## Sc4Co7Si6 (Im-3m)
r²SCAN results
DOS(EF): 0.47 per eV per atom

## Ni7Sn8 (P2/m)
r²SCAN results
average volume per atom: 17.0 Å3/atom

## K3PaU2As6 (C2/m)
r²SCAN+rVV10 results
E above hull: 26 meV per atom
cohesive energy (E_coh): 4.22 eV/atom
D_calc: 6.01 g cm⁻³
energy of formation including the spin-orbit interaction: -0.906 eV/atom

## tetragonal spinel FeCr2O4
r²SCAN+U results
root-mean-square displacement of Fe along one axis at 0 K: 0.044 Å
root-mean-square displacement of Cr along one axis at 0 K: 0.035 Å
root-mean-square displacement of O along one axis at 0 K: 0.050 Å

## Al2Se3 (Cc), Dy on Al's site, site 4a at 0.03 0.25 0.5
r²SCAN+rVV10 with HSE06 band edges results
0–0 transition energy for electron capture starting from charge state +1: 2.62 eV
Franck–Condon relaxation energy on electron trapping by the +1 charge state: 0.59 eV
mean energy of the phonons coupled to electron capture by a center of charge +1: 28 meV
classical barrier for nonradiative electron capture in the +1 charge state: 1.74 eV
emission peak energy for radiative electron capture in charge state +1: 2.03 eV
emission bandwidth at 300 K for electron capture by a center of charge +1: 0.43 eV

## Co6NiPt (C2/m)
r²SCAN results
magnetic polarization J: 1.58 T
degree of spin polarisation at the Fermi energy: -65 %

## CaHf(BO3)2 (R-3)
r²SCAN results
bulk modulus B: 125 GPa

## Re2MoS3Se2Te (Cm)
r²SCAN+D3(BJ) results
remark: doubtful: the gap is so narrow that the bands may be inverted
directional harmonic mean hole mass ⟨1/mh*⟩⁻¹: 1.401 m_0

## Y2MnFeGe2C (Cm)
r²SCAN results
heat of formation: -0.61 eV/atom

## AlGaAs2 (110) with a PdGe overlayer
r²SCAN results
interfacial energy: 0.937 J/m2

## Cu2CdSiSeTe3 (Cm)
HISS results
remark: without LO-TO splitting
ω_max(Γ): 402 cm-1

## thortveitite-type In2Ge2O7 (C2/m), -3.6% biaxial strain in the (100) plane, other dimensions held
PBE0-1/3 results
calculated smallest direct gap: 5.997 eV
experiment: unstrained In2Ge2O7 (C2/m): band gap = 4.43 eV